crystal; space group; case; method; remark; mean density of states in a window of roughly ±0.4 eV centred on EF [states/eV per atom]
Ba2Mg3AlGe4; P-4m2; As substituting for Ge (site 1 of 3), 5% As; PBEsol; doubtful: the cells may differ in a second way, such as a distortion that only some of them made, so their differences needn't come from the stated change; 0.223